{"formula": "MoPt on Al₂O₃", "xc": "DFT-r2SCAN", "remark": "a learned potential made the glass", "work function of the parted electrode [eV]": 4.452, "unrelaxed work of separation [J/m²]": 1.811}
{"formula": "Nb3Ni on amorphous Al2O3", "xc": "DFT-r2SCAN", "remark": "a learned potential made the glass", "work function of the parted electrode [eV]": 3.957, "unrelaxed work of separation [J/m²]": 2.532}
{"formula": "crystalline RuTi on amorphous Al2O3 with 4.5 O/nm² between them", "xc": "DFT-r2SCAN", "remark": "a learned potential made the glass", "work function of the parted electrode [eV]": 4.353, "unrelaxed work of separation [J/m²]": 2.968}
{"formula": "PtSc on HfO₂", "xc": "DFT-r2SCAN", "remark": "a learned potential made the glass", "work function of the parted electrode [eV]": 3.16, "unrelaxed work of separation [J/m²]": 3.08}
{"formula": "largely disordered NbTl on amorphous HfSiO4 with 7 O/nm² between them", "xc": "DFT-r2SCAN", "remark": "a learned potential made the glass", "work function of the parted electrode [eV]": 3.700}
{"formula": "Pt on Al₂O₃", "xc": "DFT-r2SCAN", "remark": "a learned potential made the glass", "work function of the parted electrode [eV]": 5.420, "unrelaxed work of separation [J/m²]": 1.113}
{"formula": "Ru₃Lu on HfO₂", "xc": "DFT-r2SCAN", "remark": "a learned potential made the glass", "work function of the parted electrode [eV]": 3.216, "unrelaxed work of separation [J/m²]": 3.144}
{"formula": "crystalline VWC₂ on Al₂O₃, interfacial oxygen 7 nm⁻²", "xc": "DFT-r2SCAN", "remark": "a learned potential made the glass", "work function of the parted electrode [eV]": 5.470}
{"formula": "Cr on amorphous HfO2", "xc": "DFT-r2SCAN", "remark": "a learned potential made the glass", "work function of the parted electrode [eV]": 4.025, "unrelaxed work of separation [J/m²]": 3.072}
{"formula": "Ag3Rh on amorphous ZrO2", "xc": "DFT-r2SCAN", "remark": "a learned potential made the glass", "work function of the parted electrode [eV]": 4.232, "unrelaxed work of separation [J/m²]": 0.568}
{"formula": "Ti₃Pt on ZrO₂", "xc": "DFT-r2SCAN", "remark": "a learned potential made the glass", "work function of the parted electrode [eV]": 3.596, "unrelaxed work of separation [J/m²]": 3.928}
{"formula": "Ca₃Zn on HfSiO₄", "xc": "DFT-r2SCAN", "remark": "a learned potential made the glass", "work function of the parted electrode [eV]": 2.706}
{"formula": "largely disordered LaTc on amorphous Al2O3 with 4.5 O/nm² between them", "xc": "DFT-r2SCAN", "remark": "a learned potential made the glass", "work function of the parted electrode [eV]": 2.816}
{"formula": "Hf₃Ni on HfO₂", "xc": "DFT-r2SCAN", "remark": "a learned potential made the glass", "work function of the parted electrode [eV]": 3.625, "unrelaxed work of separation [J/m²]": 3.777}
{"formula": "ZrSi on HfO₂", "xc": "DFT-r2SCAN", "remark": "a learned potential made the glass", "work function of the parted electrode [eV]": 3.42, "unrelaxed work of separation [J/m²]": 2.13}
{"formula": "largely disordered NbSc on HfSiO₄, interfacial oxygen 4.5 nm⁻²", "xc": "DFT-r2SCAN", "remark": "a learned potential made the glass", "work function of the parted electrode [eV]": 3.140}
{"formula": "crystalline Ti3W on amorphous Al2O3 with 4.5 O/nm² between them", "xc": "DFT-r2SCAN", "remark": "a learned potential made the glass", "work function of the parted electrode [eV]": 4.078, "unrelaxed work of separation [J/m²]": 2.524}
{"formula": "Ti₃Ta on ZrO₂", "xc": "DFT-r2SCAN", "remark": "a learned potential made the glass", "work function of the parted electrode [eV]": 3.686, "unrelaxed work of separation [J/m²]": 4.512}
{"formula": "Ta₃Re on Al₂O₃", "xc": "DFT-r2SCAN", "remark": "a learned potential made the glass", "work function of the parted electrode [eV]": 3.933, "unrelaxed work of separation [J/m²]": 2.983}
{"formula": "crystalline Mo₃Al on Al₂O₃, interfacial oxygen 2 nm⁻²", "xc": "DFT-r2SCAN", "remark": "a learned potential made the glass", "work function of the parted electrode [eV]": 4.765, "unrelaxed work of separation [J/m²]": 1.868}
{"formula": "Ni₃Mn on HfO₂", "xc": "DFT-r2SCAN", "remark": "a learned potential made the glass", "work function of the parted electrode [eV]": 4.315, "unrelaxed work of separation [J/m²]": 1.964}
{"formula": "Zr on amorphous HfSiO4", "xc": "DFT-r2SCAN", "remark": "a learned potential made the glass", "work function of the parted electrode [eV]": 3.30, "unrelaxed work of separation [J/m²]": 2.71}
{"formula": "largely disordered Al₃Pb on HfO₂, interfacial oxygen 4.5 nm⁻²", "xc": "DFT-r2SCAN", "remark": "a learned potential made the glass", "work function of the parted electrode [eV]": 4.412}
{"formula": "LuZr on ZrO₂", "xc": "DFT-r2SCAN", "remark": "a learned potential made the glass", "work function of the parted electrode [eV]": 3.18, "unrelaxed work of separation [J/m²]": 4.52}